Calculated properties

Q: What does N12 give for K2MnI2Cl4 (space group I4/mmm) (remark: doubtful: the cell and its end members may not have kept one structure)?
A: The enthalpy of mixing ΔH_mix from the Fm-3m end members K2MnCl6 and K2MnI6 is 12.44 meV atom⁻¹.